[DFT (PBE)] rhombohedral GaAlAsSb (R3m): unit cell volume (hexagonal axes) = 320.6 Å³, number of formula units Z = 3, volume per atom = 26.72 Å³
[DFT (r2SCAN)] tetragonal Y₃Al₂ (P4₂/mnm): unit cell volume (Z = 4) = 521.6 Å³, volume per atom = 26.08 Å³